glassy Te$_{0.4}$As$_{0.33}$Ge$_{0.27}$ by r2SCAN with HSE06's shift (remark: a learned potential made the glass) => refractive index at 1550 nm 4.365
Sn2Te3 in Pnma by r2SCAN+rVV10 => minimum Te–Te interatomic distance 2.83 angstrom, minimum Sn–Te interatomic distance 3.01 angstrom